{"compound": "CClLa2N3", "space_group": "Cmmm, No. 65", "system": "electron transport", "method": "r2SCAN + spin-orbit coupling", "Seebeck coefficient at 300 K and a carrier concentration of 1e+18 cm⁻³ [uV/K]": -500, "Seebeck coefficient at 300 K and a carrier concentration of 1e+19 cm⁻³ [uV/K]": -305, "Seebeck coefficient at 300 K and a carrier concentration of 1e+20 cm⁻³ [uV/K]": -135, "Seebeck coefficient at 300 K and a carrier concentration of 1e+21 cm⁻³ [uV/K]": -60}
{"compound": "ordered ZnSe0.8S0.2", "space_group": "P3m1, No. 156", "system": "electron transport", "method": "r2SCAN + spin-orbit coupling", "Seebeck coefficient at 300 K and a carrier concentration of 1e+18 cm⁻³ [uV/K]": -253, "Seebeck coefficient at 300 K and a carrier concentration of 1e+19 cm⁻³ [uV/K]": -88, "Seebeck coefficient at 300 K and a carrier concentration of 1e+20 cm⁻³ [uV/K]": -28}
{"compound": "AgAs2Ga3Se2", "space_group": "P-4m2, No. 115", "system": "electron transport", "method": "r2SCAN + spin-orbit coupling", "remark": "The undoped crystal's own electrons and holes change the coefficient by 10 μV/K or more up to 10¹⁸ per cm³ at 900 K, and the second set's often at heavier doping and lower temperature too. Those values hang on the gap, and on giving electrons and holes the same relaxation time. r2SCAN usually makes a gap too narrow. HSE06 gives these bands a gap of 0.87 eV", "Seebeck coefficient at 300 K and a carrier concentration of 1e+18 cm⁻³ [uV/K]": -160, "Seebeck coefficient at 300 K and a carrier concentration of 1e+19 cm⁻³ [uV/K]": -52}
{"compound": "CuS2Y", "space_group": "P212121, No. 19", "system": "p-type transport", "method": "HSE06 + spin-orbit coupling", "Seebeck coefficient at 300 K and a carrier concentration of 1e+18 cm⁻³ [uV/K]": 548, "Seebeck coefficient at 300 K and a carrier concentration of 1e+19 cm⁻³ [uV/K]": 353, "Seebeck coefficient at 300 K and a carrier concentration of 1e+20 cm⁻³ [uV/K]": 177, "Seebeck coefficient at 300 K and a carrier concentration of 1e+21 cm⁻³ [uV/K]": 75}
{"compound": "pyrochlore cadmium pyrotantalate", "system": "electron transport", "method": "HSE06 + spin-orbit coupling", "Seebeck coefficient at 300 K and a carrier concentration of 1e+18 cm⁻³ [uV/K]": -360, "Seebeck coefficient at 300 K and a carrier concentration of 1e+19 cm⁻³ [uV/K]": -174, "Seebeck coefficient at 300 K and a carrier concentration of 1e+20 cm⁻³ [uV/K]": -50}
{"compound": "Ca6OSi2", "space_group": "Fm-3m, No. 225", "system": "p-type transport", "method": "r2SCAN + spin-orbit coupling", "remark": "The undoped crystal's own electrons and holes change the coefficient by 10 μV/K or more up to 10¹⁹ per cm³ at 600 K and up to 10²⁰ at 900 K, and the second set's often at heavier doping and lower temperature too. Those values, of which some even have their sign reversed, hang on the gap, and on giving electrons and holes the same relaxation time. r2SCAN usually makes a gap too narrow. HSE06 gives these bands a gap of 0.73 eV", "Seebeck coefficient at 300 K and a carrier concentration of 1e+18 cm⁻³ [uV/K]": 743, "Seebeck coefficient at 300 K and a carrier concentration of 1e+19 cm⁻³ [uV/K]": 546, "Seebeck coefficient at 300 K and a carrier concentration of 1e+20 cm⁻³ [uV/K]": 348, "Seebeck coefficient at 300 K and a carrier concentration of 1e+21 cm⁻³ [uV/K]": 151}
{"compound": "Cu2In2SSe3", "space_group": "C2, No. 5", "system": "electron transport", "method": "r2SCAN + spin-orbit coupling", "remark": "The undoped crystal's own electrons and holes change the coefficient by 10 μV/K or more up to 10¹⁸ per cm³ at 600 K and up to 10¹⁹ at 900 K, and the second set's often at heavier doping and lower temperature too. Those values hang on the gap, and on giving electrons and holes the same relaxation time. r2SCAN usually makes a gap too narrow. HSE06 gives these bands a gap of 0.85 eV", "Seebeck coefficient at 300 K and a carrier concentration of 1e+18 cm⁻³ [uV/K]": -130, "Seebeck coefficient at 300 K and a carrier concentration of 1e+19 cm⁻³ [uV/K]": -51}
{"compound": "BaFS", "space_group": "C2/m, No. 12", "system": "electron transport", "method": "r2SCAN + spin-orbit coupling", "Seebeck coefficient at 300 K and a carrier concentration of 1e+18 cm⁻³ [uV/K]": -658, "Seebeck coefficient at 300 K and a carrier concentration of 1e+19 cm⁻³ [uV/K]": -460, "Seebeck coefficient at 300 K and a carrier concentration of 1e+20 cm⁻³ [uV/K]": -267, "Seebeck coefficient at 300 K and a carrier concentration of 1e+21 cm⁻³ [uV/K]": -106}